DFT results

formula, space group, case, theory, remark, result
monoclinic O4Y2Zn, No. 12, "Li replacing Zn, in the growth that favours it most", r²SCAN with HSE06 band edges, -, E_form at the VBM (q = +1) 0.65 eV; E_form at the VBM (q = 0) 0.94 eV; E_form at the VBM (q = -1) 1.94 eV
rhombohedral DyNaSe2, No. 166, "Mg replacing Dy, in the growth that favours it most", r²SCAN+rVV10 with HSE06 band edges, further charges may be stable, E_form at the VBM (q = 0) 0.81 eV; E_form at the VBM (q = -1) 1.11 eV
rutile SnO2, P42/mnm, "interstitial H, in the growth that favours it most", r²SCAN with HSE06 band edges, -, E_form at the VBM (q = +1) -1.87 eV; E_form at the VBM (q = 0) 0.95 eV
Ba2ZnGe2O7, P-421m, "N on O's site, site 2c at 0 0.5 0.84, in the growth that favours it most", r²SCAN with HSE06 band edges, -, E_form at the VBM (q = +3) 0.34 eV; E_form at the VBM (q = +2) 0.51 eV; E_form at the VBM (q = 0) 2.81 eV; E_form at the VBM (q = -1) 5.01 eV
trigonal BaBiO6Sb, No. 163, "Nd replacing Bi, in equilibrium with the phases into which the crystal would decompose", r²SCAN with HSE06 band edges, -, E_form at the VBM (q = +2) 2.01 eV; E_form at the VBM (q = 0) 3.92 eV; E_form at the VBM (q = -1) 5.50 eV; E_form at the VBM (q = -2) 7.87 eV
orthorhombic RhS3Sb, No. 62, "Cl replacing S, site 4c at 0.17 0.25 0.49, in the growth that favours it most", r²SCAN with HSE06 band edges, -, E_form at the VBM (q = +1) 0.05 eV; E_form at the VBM (q = 0) 1.28 eV; E_form at the VBM (q = -1) 2.56 eV
monoclinic Ag2CdGeSe3Te, No. 8, "Se antisite on the Te site, in the growth that favours it most", r²SCAN+rVV10 with HSE06 band edges, -, E_form at the VBM (q = 0) -0.08 eV; E_form at the VBM (q = -1) 1.37 eV
zinc-blende InP, F-43m, "Mo on In's site, in the growth that favours it most", r²SCAN+rVV10 with HSE06 band edges, -, E_form at the VBM (q = +3) 2.41 eV; E_form at the VBM (q = +2) 2.00 eV; E_form at the VBM (q = +1) 1.79 eV; E_form at the VBM (q = 0) 2.81 eV; E_form at the VBM (q = -1) 4.21 eV; E_form at the VBM (q = -2) 6.28 eV
Cs2UO2(P2O7), Pmmn, "C on O's site, site 2b at 0.25 0.75 0.09, in the growth that favours it most", r²SCAN with HSE06 band edges, further charges may be stable, E_form at the VBM (q = +2) 1.83 eV; E_form at the VBM (q = +1) 2.65 eV; E_form at the VBM (q = 0) 4.60 eV
cubic O8Sr6Zr, No. 225, "La replacing Sr, in the growth that favours it most", r²SCAN with HSE06 band edges, further charges may be stable, E_form at the VBM (q = +2) -3.77 eV; E_form at the VBM (q = +1) -4.09 eV; E_form at the VBM (q = -1) 6.17 eV
monoclinic AgAlCdTe3, No. 8, "Cd vacancy defect, in the growth that favours it most", r²SCAN+rVV10 with HSE06 band edges, further charges may be stable, E_form at the VBM (q = -1) 1.21 eV; E_form at the VBM (q = -2) 1.64 eV
double perovskite Ba2O6ScTa, -, "Ti replacing Ta, in the growth that favours it most", r²SCAN with HSE06 band edges, -, E_form at the VBM (q = +1) 0.38 eV; E_form at the VBM (q = 0) 0.87 eV; E_form at the VBM (q = -1) 1.64 eV; E_form at the VBM (q = -2) 6.20 eV